Formula & Symmetry & Functional & Result \\
\hline
Hg$_3$(BO$_3$)$_2$ & R$\bar{3}$c, no. 167 & DFT (r2SCAN) & conventional cell volume (hexagonal axes) 922.0 Å³; number of atoms in the cell 66; volume per atom 13.97 Å³ \\
CuSiAsS & R3m, no. 160 & hybrid DFT (HSE06) & unit cell volume (hexagonal axes, 12 atoms) 230.6 Å³; volume per atom 19.21 Å³ \\
Ba2CdO2I2 & C2/m & r²SCAN+rVV10 & unit cell volume 395.1 Å³; number of atoms in the cell 14 \\
CsLiNb$_2$O$_6$ & R32, no. 155 & DFT (PBEsol) & unit-cell volume (hexagonal axes) 389.5 Å³; number of formula units Z 3 \\
HgZn$_2$SeTe$_2$ & P3m1, no. 156 & PET-OMat-S (machine-learned potential) & unit cell volume 179.7 Å³; number of formula units Z 1 \\
Ba2Fe6O11 & Pnnm & r²SCAN+U & conventional cell volume (76 atoms) 1070 Å³ \\
Y3Ga2SiGe & Cm & r²SCAN+SOC & conventional cell volume (Z = 2) 306.0 Å³; volume per atom 21.86 Å³ \\
Pd$_5$AuSn$_2$ & P4/mmm, no. 123 & DFT (r2SCAN) & volume of the conventional unit cell (8 atoms) 131.3 Å³ \\
InHf$_2$GeTe$_2$ & P6$_3$/mmc, no. 194 & r²SCAN+rVV10 & volume of the conventional unit cell (Z = 2) 336.4 Å³ \\
NbMn$_2$Te$_6$ & C2/m, no. 12 & rVV10 & cell volume V (18 atoms) 478.7 Å³ \\
Ga$_4$TeSe$_3$ & R3m, no. 160 & r²SCAN+D3(BJ) & unit-cell volume (hexagonal axes) 1249 Å³; number of formula units Z 6 \\
BaZnO2 & Cmcm & DFT (r2SCAN) & cell volume V (16 atoms) 247.8 Å³ \\
WMoSi$_2$C$_4$ & P3m1, no. 156 & DFT (PBEsol) & cell volume 91.17 Å³; number of formula units Z 1; volume per atom 11.40 Å³ \\
LaZnGe & P6/mmm, no. 191 & DFT (r2SCAN) & unit cell volume (6 atoms) 139.9 Å³ \\
CdI2-type ZrSe$_2$ & - & PBE+D3(BJ) & unit cell volume (Z = 1) 72.97 Å³ \\
Li & Im-3m & HSE12s & conventional cell volume (2 atoms) 41.83 Å³ \\